DFT results

| Compound | Symmetry | System | Theory | QP band gap Eg (G0W0/HSE06, with SOC) [eV] | Conduction band edge spin splitting (HSE06+G0W0 with SOC) [eV] | Separation between the CBM and the lowest empty d state in spin-orbit-corrected one-shot GW starting from HSE06 [eV] |
|---|---|---|---|---|---|---|
| Cu2ZnMn(AsO4)2 | C2/m | start: HSE06 | spin-polarised G0W0@HSE06 (with r²SCAN+U's spin-orbit coupling added) | 2.08 | 0.00 | 3.66 |